Computed values

CrInK2F6 [Pmmn, orthorhombic] was studied in r2SCAN+U, where its Weiss temperature θW equals 0.083 K.
Ga2AgBa8 [C2/m, monoclinic] was studied in r²SCAN, where its Weiss temperature θW equals -2.4 K.
PdCuO2 [Pmmm, orthorhombic] was studied in r²SCAN, where its Weiss temperature θW equals -197 K.
Zn2NiSeO6 [C2/c] was studied in r2SCAN+U, where its Weiss temperature θW equals 16 K.
GdSeO3Cl [Pnma, orthorhombic] was studied in r²SCAN, where its Weiss temperature θW equals -0.27 K.
Within r2SCAN+U, Rh2CoGeO6 [R3, rhombohedral] is found to have a Weiss temperature θW of -1.4 K.
Within r²SCAN, PdSb2O6 [P4_2/mnm, tetragonal] is found to have a Weiss temperature θW of -122 K.
Within r²SCAN, CoSc2Si2 [Pbam, orthorhombic] is found to have a Weiss temperature θW of -106 K.